Simulation summary

r²SCAN run on ScRbS2 [#166] finished: magnitude of the Sc quadrupole coupling constant = 3.64 MHz, max. NQR freq. (Sc) = 0.780 MHz, Vzz(S) = -0.55 ×10²¹ V/m², sulfur electric field gradient (EFG) asymmetry parameter = 0.00, magnitude of the S quadrupole coupling constant = 0.928 MHz, max. NQR freq. (S) = 0.464 MHz
r²SCAN+U run on VMnMg14O16 [#47] finished: magnitude of the V quadrupole coupling constant = 1.78 MHz, max. NQR freq. (V) = 0.357 MHz
r²SCAN run on Ru2CoV [#123] finished: magnitude of the Co quadrupole coupling constant = 28.8 MHz, max. NQR freq. (Co) = 6.16 MHz, Vzz(Ru) = 2.23 ×10²¹ V/m², ruthenium electric field gradient (EFG) asymmetry parameter = 0.36, magnitude of the Ru quadrupole coupling constant = 24.8 MHz, max. NQR freq. (Ru) = 7.26 MHz
r²SCAN+U run on CrCu2F6 [#58] finished: magnitude of the Cr quadrupole coupling constant = 5.81 MHz, max. NQR freq. (Cr) = 2.93 MHz
r²SCAN run on Pd2ZnIn [P4/mmm] finished: magnitude of the Zn quadrupole coupling constant = 0.462 MHz, max. NQR freq. (Zn) = 0.139 MHz, Vzz(In) = -4.17 ×10²¹ V/m², indium electric field gradient (EFG) asymmetry parameter = 0.00, magnitude of the In quadrupole coupling constant = 77.8 MHz, max. NQR freq. (In) = 13.0 MHz
r²SCAN+rVV10 run on BaBSe3 [#14] finished: magnitude of the B quadrupole coupling constant = 2.14 MHz, max. NQR freq. (B) = 1.11 MHz
r²SCAN+U run on RbMoF6 [Immm] finished: magnitude of the Mo quadrupole coupling constant = 9.31 MHz, max. NQR freq. (Mo) = 2.79 MHz
r²SCAN run on GaAu6Cu2 [#136] finished: magnitude of the Ga quadrupole coupling constant = 11.4 MHz, max. NQR freq. (Ga) = 5.73 MHz
r²SCAN+U run on W2CuSrO8 [#2] finished: magnitude of the Cu quadrupole coupling constant = 70.3 MHz, max. NQR freq. (Cu) = 35.2 MHz, Vzz(W) = 17.7 ×10²¹ V/m², tungsten electric field gradient (EFG) asymmetry parameter = 0.86
r²SCAN+rVV10 run on CuLaSrSeS2 [#63] finished: magnitude of the La quadrupole coupling constant = 25.9 MHz, max. NQR freq. (La) = 5.52 MHz, Vzz(Cu) = -1.98 ×10²¹ V/m², copper electric field gradient (EFG) asymmetry parameter = 0.76, magnitude of the Cu quadrupole coupling constant = 10.5 MHz, max. NQR freq. (Cu) = 5.74 MHz
r²SCAN+rVV10 run on C21H14BrFO2S [#2] finished: magnitude of the Br quadrupole coupling constant = 541 MHz, max. NQR freq. (Br) = 270 MHz, Vzz(F) = 27.3 ×10²¹ V/m², fluorine electric field gradient (EFG) asymmetry parameter = 0.20
r²SCAN+rVV10 run on Cd2NaRbSb2 [#164] finished: magnitude of the Sb quadrupole coupling constant = 183 MHz, max. NQR freq. (Sb) = 54.8 MHz
r²SCAN run on RuMn3Sc2 [#12] finished: magnitude of the Ru quadrupole coupling constant = 65.2 MHz, max. NQR freq. (Ru) = 17.9 MHz
r²SCAN run on Sn2Al2Sr [#139] finished: magnitude of the Al quadrupole coupling constant = 0.263 MHz, max. NQR freq. (Al) = 0.079 MHz, Vzz(Sn) = 6.13 ×10²¹ V/m², tin electric field gradient (EFG) asymmetry parameter = 0.00
r²SCAN+rVV10 run on C14H18Cl2N2 [#5] finished: magnitude of the Cl quadrupole coupling constant = 6.96 MHz, max. NQR freq. (Cl) = 3.49 MHz
r²SCAN run on Mo2TiB2 [#127] finished: magnitude of the Mo quadrupole coupling constant = 0.806 MHz, max. NQR freq. (Mo) = 0.242 MHz, Vzz(B) = -0.10 ×10²¹ V/m², boron electric field gradient (EFG) asymmetry parameter = 0.15, magnitude of the B quadrupole coupling constant = 0.099 MHz, max. NQR freq. (B) = 0.050 MHz